First-principles data

Ge2S3I2 [P-3] / r2SCAN+rVV10 / ΔE_f: -0.36 eV per atom
zincblende BePo / HSE06 / ΔE_f: -0.18 eV per atom
Ba2LaAcO4Cl2 [Amm2] / GGA-PBEsol / ΔE_f: -3.01 eV per atom
Au4Cu5Mn [C2/m] / r²SCAN / ΔE_f: -0.08 eV per atom